DFT results

CdZnTe$_{2}$ (R3m, no. 160) by DFT-LDA → unit cell volume (hexagonal axes) 368.4 Å³, number of formula units Z 3
Cs$_{2}$Ni$_{3}$S$_{4}$ (Fmmm, no. 69) by r2SCAN meta-GGA → volume of the conventional unit cell (36 atoms) 883.8 Å³, volume per atom 24.55 Å³
Ir$_{2}$Cu (I4/mcm, no. 140) by PET-OMat-S (machine-learned potential) → volume of the conventional unit cell 166.8 Å³, number of formula units Z 4
SrGaBi$_{2}$ (P4/mmm, no. 123) by HSE06 hybrid DFT → cell volume 118.4 Å³, number of formula units Z 1
PrAuTe$_{2}$ (Pbcm, no. 57) by r²SCAN+rVV10 → volume of the unit cell 459.5 Å³, number of formula units Z 4, volume per atom 28.72 Å³
Ta$_{4}$Cr (I4/m, no. 87) by HSEsol → volume of the conventional unit cell 164.8 Å³, number of atoms in the cell 10, volume per atom 16.48 Å³
cesium silver antimony chloride double perovskite by DFT (PBE) → unit cell volume 1275 Å³, number of formula units Z 4
EuO(NO3) (Aem2) by r²SCAN+rVV10 → cell volume (24 atoms) 297.8 Å³
ordered Hf$_{0.5}$Zr$_{0.5}$PdGe (Cm, no. 8) by r2SCAN meta-GGA → volume of the conventional unit cell (12 atoms) 211.2 Å³
Al$_{2}$AsSb (R3m, no. 160) by DFT-LDA → volume of the unit cell (hexagonal axes) 306.6 Å³, number of formula units Z 3
PtNiSi$_{2}$ (Pmn2$_{1}$, no. 31) by DFT (PBEsol) → unit-cell volume 107.6 Å³, number of atoms in the cell 8
NiCu2 (Cmcm) by PET-OMat-S (machine-learned potential) → unit cell volume (12 atoms) 136.8 Å³
CuAlSeS (Cc, no. 9) by r2SCAN meta-GGA → unit cell volume 317.8 Å³, number of atoms in the cell 16
Mo2Cr2CN3 (P-3m1) by DFT (PBEsol) → unit cell volume 144.1 Å³, number of formula units Z 2, volume per atom 9.006 Å³
cesium hexafluoroiridate(IV) (Cs$_{2}$IrF$_{6}$) (P-3m1, no. 164) by r2SCAN meta-GGA → conventional cell volume (Z = 1) 168.2 Å³
Ba$_{5}$Al$_{5}$P (P-6m2, no. 187) by r2SCAN meta-GGA → unit cell volume (11 atoms) 337.1 Å³
MgHgZnTe3 (C2221) by SevenNet-l3i5+D3(BJ) (machine-learned potential) → unit cell volume 769.3 Å³, number of atoms in the cell 24, volume per atom 32.05 Å³
K$_{2}$TiTeO$_{6}$ (R3, no. 146) by r2SCAN meta-GGA → unit cell volume (hexagonal axes, 30 atoms) 441.9 Å³
Pd4PtGe (P-6m2) by DFT (PBEsol) → unit-cell volume (6 atoms) 88.85 Å³
BaPdSi (P2$_{1}$3, no. 198) by MACE-MPA-0 (machine-learned potential) → volume of the conventional unit cell 308.3 Å³, number of formula units Z 4
Mg$_{2}$Ir$_{3}$Ga (R-3m, no. 166) by DFT-LDA → unit cell volume (hexagonal axes, Z = 3) 283.8 Å³
MoCoPd$_{2}$ (P4/mmm, no. 123) by r2SCAN meta-GGA (remark: doubtful) → cell volume (Z = 1) 56.19 Å³
ordered Sc$_{0.5}$In$_{1.5}$TiZnN (Fmmm, no. 69) by PET-OMat-S (machine-learned potential) → conventional cell volume (40 atoms) 709.5 Å³
LaMn$_{2}$Si$_{2}$ (I4/mmm, no. 139) by PET-OMat-S (machine-learned potential) → unit cell volume 170.5 Å³, number of formula units Z 2, volume per atom 17.05 Å³